Within hybrid DFT (HSE06), Si₃C₂S₂ [P4̄m2, no. 115] is found to have a calculated band gap E_g of 0.65 eV.

Within DD-RSH-CAM, B₈P₆SbAs [Amm2, no. 38] (under uniaxial strain of -3.6% in the [001] direction) is found to have a calculated band gap E_g of 1.20 eV.

Within HISS, CaCo₂SiGa [I4mm, no. 107] (fixed CaCo₂SiSb cell) is found to have a calculated band gap E_g of 0.00 eV.

thallium cobalt chloride (Tl₆CoCl₈) [R3̄m, no. 166] was studied in hybrid DFT (HSE06), where its calculated band gap E_g equals 3.17 eV.

yttrium scandium tin oxide (Y₂Sc₂Sn₂O) [I4/mmm, no. 139] was studied in DFT (r2SCAN), where its calculated band gap E_g equals 0.00 eV.

Within hybrid DFT (HSE06), a (1 0 1)-oriented intermetallic La₅Ag₄Cu surface [P4/mmm, no. 123] (3.6 Å thick) is found to have a calculated band gap E_g of 0.00 eV.

C₁₇H₁₆OS [P1̄, no. 2] was studied in hybrid DFT (HSE06), where its calculated band gap E_g equals 4.42 eV.

In the lab, TiGe2 (Fddd) shows a band gap of 0 eV (metallic, no gap). TiSi2-type TiGe₂ was studied in DFT (r2SCAN), where its calculated band gap E_g equals 0.00 eV.

copper nickel selenide (CuNiSe₄) [P2₁/c, no. 14] was studied in hybrid DFT (HSE06), where its calculated band gap E_g equals 0.00 eV.

NaBiF4 [I41/amd] (on the lattice of AgBiF4) was studied in HSE12s, where its calculated band gap E_g equals 6.19 eV.

Ta4Se3S5 [Cm] (Cm order with 58% unlike pairs) was studied in r2SCAN+D3(BJ), where its calculated band gap E_g equals 0.00 eV.

Measurements on GaS (P63/mmc) find a band gap of 2.5 eV. Within hybrid DFT (HSE06), gallium sulfide (GaS) [C2/m, no. 12] is found to have a calculated band gap E_g of 2.74 eV.